DFT results

formula & space group & system & functional & remark & result \\
\hline
TiSi2(001) [Fddd]/CaGa2As2(10-14) stack & - & - & r2SCAN+rVV10 with HSE06 band edges & this method failed a lab check: a barrier's change between two metals on one substrate & electron barrier 0.78 eV; hole barrier -0.38 eV \\
LaBS3 & P21/m & (100) surface, 10.0 Å film & DFT-LDA & - & surface ionization energy 5.87 eV \\